r²SCAN gives CaZr4N5 (Immm) a Drude plasma frequency of 5.75 eV, a root-mean-square Fermi velocity of 7.80 ×10⁵ m/s, a product of resistivity and mean free path of 12.1 ×10⁻¹⁶ Ω m², a minimum plasma energy ħω_p of 4.46 eV, a max. plasma freq. of 6.62 eV and a ρλ along the most favorable axis of 9.80 ×10⁻¹⁶ Ω m².
r²SCAN gives Y6CoS5 (C2/m) a Drude plasma frequency of 1.48 eV, a root-mean-square Fermi velocity of 2.40 ×10⁵ m/s, a product of resistivity and mean free path of 57.4 ×10⁻¹⁶ Ω m², a minimum plasma energy ħω_p of 1.27 eV, a max. plasma freq. of 1.63 eV and a ρλ along the most favorable axis of 48.1 ×10⁻¹⁶ Ω m².
r²SCAN gives Ti3VN4 (Pm-3m) a Drude plasma frequency of 3.52 eV, a root-mean-square Fermi velocity of 3.89 ×10⁵ m/s and a product of resistivity and mean free path of 16.2 ×10⁻¹⁶ Ω m².
r²SCAN predicts that La2RhSi3 (Fmmm) has a Drude plasma frequency of 1.84 eV, a root-mean-square Fermi velocity of 3.50 ×10⁵ m/s, a product of resistivity and mean free path of 53.9 ×10⁻¹⁶ Ω m², a minimum plasma energy ħω_p of 1.62 eV, a max. plasma freq. of 2.08 eV and a ρλ along the most favorable axis of 43.5 ×10⁻¹⁶ Ω m².
r²SCAN gives Pd2PtSb (P4/mmm) a Drude plasma frequency of 4.80 eV, a root-mean-square Fermi velocity of 4.27 ×10⁵ m/s, a product of resistivity and mean free path of 10.6 ×10⁻¹⁶ Ω m², a minimum plasma energy ħω_p of 3.94 eV, a max. plasma freq. of 5.18 eV and a ρλ along the most favorable axis of 9.20 ×10⁻¹⁶ Ω m².
r²SCAN gives ordered PdIn0.25Al0.75 (R-3m) a Drude plasma frequency of 7.47 eV, a root-mean-square Fermi velocity of 10.3 ×10⁵ m/s, a product of resistivity and mean free path of 9.29 ×10⁻¹⁶ Ω m², a minimum plasma energy ħω_p of 7.08 eV, a max. plasma freq. of 7.66 eV and a ρλ along the most favorable axis of 8.95 ×10⁻¹⁶ Ω m².
r²SCAN gives Ti6AsN4 (Cmcm) a Drude plasma frequency of 2.84 eV, a root-mean-square Fermi velocity of 2.66 ×10⁵ m/s, a product of resistivity and mean free path of 17.8 ×10⁻¹⁶ Ω m², a minimum plasma energy ħω_p of 2.46 eV, a max. plasma freq. of 3.07 eV and a ρλ along the most favorable axis of 14.8 ×10⁻¹⁶ Ω m².
r2SCAN+U gives SrAlCr2O8 (Cm) a Drude plasma frequency of 0.69 eV, a root-mean-square Fermi velocity of 0.79 ×10⁵ m/s, a product of resistivity and mean free path of 87.1 ×10⁻¹⁶ Ω m², a minimum plasma energy ħω_p of 0.29 eV, a max. plasma freq. of 0.94 eV and a ρλ along the most favorable axis of 49.3 ×10⁻¹⁶ Ω m².
r²SCAN predicts that Ta6MoMn5 (Cmmm) has a Drude plasma frequency of 4.53 eV, a root-mean-square Fermi velocity of 5.22 ×10⁵ m/s, a product of resistivity and mean free path of 14.5 ×10⁻¹⁶ Ω m², a minimum plasma energy ħω_p of 4.24 eV, a max. plasma freq. of 4.78 eV and a ρλ along the most favorable axis of 13.5 ×10⁻¹⁶ Ω m².
r²SCAN gives Cu6AlSn (P-6m2) a Drude plasma frequency of 7.77 eV, a root-mean-square Fermi velocity of 10.3 ×10⁵ m/s, a product of resistivity and mean free path of 8.62 ×10⁻¹⁶ Ω m², a minimum plasma energy ħω_p of 7.57 eV, a max. plasma freq. of 8.15 eV and a ρλ along the most favorable axis of 7.92 ×10⁻¹⁶ Ω m².
r²SCAN gives Ca2Au3P (Pmm2) a Drude plasma frequency of 4.61 eV, a root-mean-square Fermi velocity of 7.00 ×10⁵ m/s, a product of resistivity and mean free path of 17.9 ×10⁻¹⁶ Ω m², a minimum plasma energy ħω_p of 3.77 eV, a max. plasma freq. of 5.47 eV and a ρλ along the most favorable axis of 14.1 ×10⁻¹⁶ Ω m².
r2SCAN+rVV10 gives Pd2RhTe6 (P-31m) a Drude plasma frequency of 4.59 eV, a root-mean-square Fermi velocity of 8.07 ×10⁵ m/s, a product of resistivity and mean free path of 20.5 ×10⁻¹⁶ Ω m², a minimum plasma energy ħω_p of 3.98 eV, a max. plasma freq. of 4.86 eV and a ρλ along the most favorable axis of 18.7 ×10⁻¹⁶ Ω m².